DFT results

| compound | system | method | remark | standard deviation over sites of the vertical level above valence band (charge -1 to 0) [eV] |
|---|---|---|---|---|
| silicon-nitrogen-oxygen glass (40 at.% Si, 40 at.% N and 20 at.% O) | hafnium dopant on a silicon site (Hf_Si) | HSE06 | this method missed its lab check in oxides; a learned potential made the glass | 1.06 |